P-4m2 CdZnTe2(001) [zincblende (100)] on R3m GeTe(11-20); r²SCAN+rVV10 with HSE06 band edges; conduction band offset (CdZnTe$_{2}$ relative to GeTe): 0.70 eV